r2SCAN+rVV10 with HSE06 band edges run on As4Ga4HgSe (R3m), Tm_Hg, at the defect's most favorable μ limit finished: formation energy with Fermi level at valence band top (charge +1) = 0.97 eV, formation energy with Fermi level at valence band top (charge 0) = 1.95 eV
r2SCAN+rVV10 with HSE06 band edges run on Ag2HgSSnTe3 (Cm), v_Te, Wyck. 2a, frac. coords. 0.64 0 0.19, most defect-favoring growth limit (remark: further charges may be stable) finished: formation energy with Fermi level at valence band top (charge 0) = 1.32 eV
r2SCAN with HSE06 band edges run on Hf7ZrO16 (P1), Zr vacancy, in the growth that favours it most finished: formation energy with Fermi level at valence band top (charge +3) = 4.24 eV, formation energy with Fermi level at valence band top (charge +1) = 5.62 eV, formation energy with Fermi level at valence band top (charge 0) = 6.65 eV, formation energy with Fermi level at valence band top (charge -1) = 8.23 eV, formation energy with Fermi level at valence band top (charge -2) = 9.95 eV, formation energy with Fermi level at valence band top (charge -3) = 11.55 eV
r2SCAN+rVV10 with HSE06 band edges run on Ga2SbSe4 (P4/nnc), v_Sb, at the defect's most favorable μ limit finished: formation energy with Fermi level at valence band top (charge -1) = 2.23 eV, formation energy with Fermi level at valence band top (charge -2) = 3.68 eV, formation energy with Fermi level at valence band top (charge -3) = 5.44 eV
r2SCAN with HSE06 band edges run on α-Al2O3, Si_i, at the defect's most favorable μ limit finished: formation energy with Fermi level at valence band top (charge +4) = -9.68 eV, formation energy with Fermi level at valence band top (charge -1) = 19.16 eV, formation energy with Fermi level at valence band top (charge -2) = 25.34 eV, formation energy with Fermi level at valence band top (charge -3) = 34.03 eV, formation energy with Fermi level at valence band top (charge -4) = 41.51 eV
r2SCAN with HSE06 band edges run on Ca4GeP4 (P4_2/nmc), v_Ge, at the defect's most favorable μ limit (remark: further charges may be stable) finished: formation energy with Fermi level at valence band top (charge -3) = 4.65 eV, formation energy with Fermi level at valence band top (charge -4) = 5.34 eV
r2SCAN with HSE06 band edges run on MgO (Fm-3m), La on Mg's site, in the growth that favours it most (remark: further charges may be stable) finished: formation energy with Fermi level at valence band top (charge +1) = -0.82 eV
r2SCAN with HSE06 band edges run on InO (I4/mmm), v_O, at the defect's most favorable μ limit (remark: further charges may be stable) finished: formation energy with Fermi level at valence band top (charge +2) = -1.41 eV, formation energy with Fermi level at valence band top (charge +1) = -0.04 eV, formation energy with Fermi level at valence band top (charge 0) = 1.31 eV
r2SCAN+rVV10 with HSE06 band edges run on AsCs3S4 (Pnma), Ba_Cs, Wyckoff 8d, x = 0.04, y = 0.54, z = 0.3, optimal growth conditions for forming this defect (remark: further charges may be stable) finished: formation energy with Fermi level at valence band top (charge +1) = -1.40 eV
r2SCAN with HSE06 band edges run on CaIn2P2 (P63/mmc), P vacancy, in the growth that favours it most finished: formation energy with Fermi level at valence band top (charge +1) = 1.43 eV, formation energy with Fermi level at valence band top (charge 0) = 1.67 eV, formation energy with Fermi level at valence band top (charge -1) = 2.10 eV, formation energy with Fermi level at valence band top (charge -2) = 3.01 eV, formation energy with Fermi level at valence band top (charge -3) = 4.06 eV
r2SCAN with HSE06 band edges run on BaMgTe2O7 (Ama2), S on O's site, site 8c at 0.01 0.14 0.69, in the growth that favours it most (remark: further charges may be stable) finished: formation energy with Fermi level at valence band top (charge +2) = 2.33 eV, formation energy with Fermi level at valence band top (charge +1) = 4.38 eV, formation energy with Fermi level at valence band top (charge 0) = 5.74 eV
r2SCAN+rVV10 with HSE06 band edges run on GaK6Na3Sb4 (P6_3/mmc), v_Na, at the defect's most favorable μ limit (remark: further charges may be stable) finished: formation energy with Fermi level at valence band top (charge 0) = 0.65 eV, formation energy with Fermi level at valence band top (charge -1) = 1.12 eV